Simulation summary

At the r²SCAN level, KZnB3O6 [#2] (at 300 K) shows a median heat-carrier lifetime in the most thermally conductive direction of 6.5 ps.